Simulation summary

Task: estimate the r²SCAN+rVV10 result for BaCuAgSb$_{2}$ [#119].
Answer: calculated E$_{g}$ (with SOC) 0.00 eV

Q: What does hybrid DFT (HSE06) give for a random solid solution of ZnGeAs$_{1.786}$P$_{0.214}$ [#122]?
A: The calculated E$_{g}$ (with SOC) is 1.10 eV.

Task: estimate the DFT (r2SCAN) result for TaNbCAs [P63mc].
Answer: calculated E$_{g}$ (with SOC) 0.00 eV

Task: estimate the DFT (r2SCAN) result for Ru$_{3}$Ir$_{5}$ [#119].
Answer: calculated E$_{g}$ (with SOC) 0.00 eV

Task: estimate the DFT (r2SCAN) result for CaSc$_{2}$MgAu$_{4}$ [#166].
Answer: calculated E$_{g}$ (with SOC) 0.00 eV

Q: What does DFT (r2SCAN) give for Hf$_{2}$Zr$_{2}$Ti$_{3}$ [#12]?
A: The calculated E$_{g}$ (with SOC) is 0.00 eV.

Task: estimate the DFT (r2SCAN) result for FeCoIr$_{6}$ [#123].
Answer: calculated E$_{g}$ (with SOC) 0.00 eV

Q: What does DFT (r2SCAN) give for Ba$_{4}$Os$_{6}$O$_{18}$Cl [#197]?
A: The calculated E$_{g}$ (with SOC) is 0.00 eV.

Task: estimate the r²SCAN+rVV10 result for Li$_{2}$PaPuCl$_{8}$ [#2].
Answer: calculated E$_{g}$ (with SOC) 0.00 eV

Q: What does DFT (r2SCAN) give for Zr$_{5}$Ta [#8]?
A: The calculated E$_{g}$ (with SOC) is 0.00 eV.

Q: What does hybrid DFT (HSE06) give for a random solid solution of Sc$_{0.5}$Lu$_{1.5}$O$_{3}$ [#206]?
A: The calculated E$_{g}$ (with SOC) is 5.39 eV.

Task: estimate the hybrid DFT (HSE06) result for a random solid solution of Sc$_{0.9}$In$_{0.1}$NbO$_{4}$ [#13].
Answer: calculated E$_{g}$ (with SOC) 5.14 eV

Q: What does hybrid DFT (HSE06) give for Au3Sn2Sb [C2/c]?
A: The calculated E$_{g}$ (with SOC) is 0.00 eV.

Q: What does DFT (r2SCAN) give for Mg5Au [Cmcm]?
A: The calculated E$_{g}$ (with SOC) is 0.00 eV.

Q: What does DFT (r2SCAN) give for Pd$_{14}$InBi [#123]?
A: The calculated E$_{g}$ (with SOC) is 0.00 eV.

Task: estimate the DFT (r2SCAN) result for Mg2Ta2FeCoIr2 [P-4m2].
Answer: calculated E$_{g}$ (with SOC) 0.00 eV

Task: estimate the DFT (r2SCAN) result for Y3CuSn2 [Pnma].
Answer: calculated E$_{g}$ (with SOC) 0.00 eV

Q: What does hybrid DFT (HSE06) give for a random alloy of SrHf0.625Zr0.375O3 [I4/mcm] (remark: The cell didn't keep the structure that is given, since the atoms of one kind of site moved 0.35 Å together, so its values are those of a distorted form)?
A: The calculated E$_{g}$ (with SOC) is 5.46 eV and the calculated minimum direct energy gap is 5.74 eV.

Task: estimate the DFT (r2SCAN) result for Tb2BiO2 [I4/mmm] (remark: 4f levels left out).
Answer: calculated E$_{g}$ (with SOC) 0.00 eV

Task: estimate the DFT (r2SCAN) result for Cu3Au4 [I4/mmm].
Answer: calculated E$_{g}$ (with SOC) 0.00 eV

Q: What does r²SCAN+rVV10 give for SrBiAuSe3 [P21/m]?
A: The calculated E$_{g}$ (with SOC) is 0.00 eV.

Q: What does hybrid DFT (HSE06) give for Cs$_{3}$PtP$_{2}$ [#15]?
A: The calculated E$_{g}$ (with SOC) is 0.00 eV.

Task: estimate the DFT (r2SCAN) result for VIrSi [#62].
Answer: calculated E$_{g}$ (with SOC) 0.00 eV

Task: estimate the r²SCAN+rVV10 result for BaAu$_{2}$Bi$_{4}$ [#65].
Answer: calculated E$_{g}$ (with SOC) 0.00 eV

Q: What does hybrid DFT (HSE06) give for a random alloy of In1.5Sc0.5O3 [Ia-3]?
A: The calculated E$_{g}$ (with SOC) is 3.49 eV.

Q: What does DFT (r2SCAN) give for Ni$_{6}$Cu$_{5}$Sn [#65]?
A: The calculated E$_{g}$ (with SOC) is 0.00 eV.

Q: What does DFT (r2SCAN) give for Ca5Pt2 [C2/c]?
A: The calculated E$_{g}$ (with SOC) is 0.00 eV.

Task: estimate the HSE06+D3 result for TlBi7O8Cl8 [P4mm].
Answer: calculated E$_{g}$ (with SOC) 2.71 eV, ρ 8.00 g/cm3 and signed distance to the hull of all other phases (positive above) 24 meV/atom

Task: estimate the DFT (r2SCAN) result for Li$_{3}$PuTi$_{2}$Se$_{6}$ [#12].
Answer: calculated E$_{g}$ (with SOC) 0.00 eV

Task: estimate the r²SCAN+rVV10 result for Sc$_{2}$BiSb [#166].
Answer: calculated E$_{g}$ (with SOC) 0.00 eV

Q: What does hybrid DFT (HSE06) give for Cs$_{4}$FeSbCl$_{12}$ [#123]?
A: The calculated E$_{g}$ (with SOC) is 1.77 eV.

Q: What does DFT (r2SCAN) give for HfTi$_{2}$ [#191]?
A: The calculated E$_{g}$ (with SOC) is 0.00 eV.